With vdW-DF3-opt2, we obtain for trigonal Sn3TeSe2 (space group P-3m1, no. 164) a conventional cell volume of 172.4 Å³ and a number of formula units Z of 1. With PET-OMat-S (machine-learned potential), we obtain for monoclinic dimagnesium diphosphate (space group P2_1/c, no. 14) a unit cell volume (22 atoms) of 240.4 Å³. Calculations on tetragonal CaLaPd6 (space group P4/mmm, no. 123) with DFT-r2SCAN yield a conventional cell volume of 142.8 Å³ and a number of atoms in the cell of 8. With PET-OMat-S (machine-learned potential), we obtain for tetragonal MnFe11Pt4Pd2Ni2 (space group I4mm, no. 107) a unit cell volume (40 atoms) of 521.7 Å³ and a volume per atom of 13.04 Å³. With SevenNet-l3i5 (machine-learned potential), we obtain for orthorhombic KBiSn2O6 (space group Amm2, no. 38) a unit cell volume of 282.8 Å³, a number of formula units Z of 2 and a volume per atom of 14.14 Å³. With DFT-r2SCAN, we obtain for orthorhombic Ca3Si4 (space group Imma, no. 74) a volume of the unit cell (28 atoms) of 620.8 Å³. Calculations on hexagonal SrMn2Al9 (space group P6/mmm, no. 191) with DFT-r2SCAN yield a unit-cell volume of 219.2 Å³ and a number of formula units Z of 1. With DFT-PBEsol, we obtain for orthorhombic ZnIn2SnSb4 (space group Pmm2, no. 25) a cell volume (Z = 1) of 263.4 Å³ and a volume per atom of 32.93 Å³. With DFT-r2SCAN, we obtain for hexagonal Ba2AgAuBi2 (space group P-6m2, no. 187) a unit-cell volume of 200.8 Å³, a number of formula units Z of 1 and a volume per atom of 33.46 Å³. With DFT-PBEsol, we obtain for cubic HoTl3 (space group Pm-3m, no. 221) a cell volume (Z = 1) of 103.7 Å³. With SevenNet-0 (machine-learned potential), we obtain for CaOsO2Te (space group P4/mmm) a cell volume (5 atoms) of 90.67 Å³ and a volume per atom of 18.13 Å³. Calculations on hexagonal VMoP2 (space group P-6m2, no. 187) with DFT-PBE yield a unit cell volume (Z = 2) of 114.2 Å³.